Within PBE+rVV10L, Ag2Co2AlGaO6 (Pmm2) (remark: not the ground state) is found to have a total magnetization per formula unit of 6.09 μ_B.
MoWOF8 (No. 8) was studied in TM (remark: another spin order may be lower), where its total spin moment equals 2.00 μB/formula unit.